La2RuIr3Ga4 (P-4m2); r²SCAN; imaginary part of the interband dielectric function at 3 eV 13; imaginary part of the interband dielectric function at 5 eV 7.5